Calculations on SrLaPdPt (#38) with r2SCAN yield a DOS(E$_{F}$) of 0.56 per eV per atom.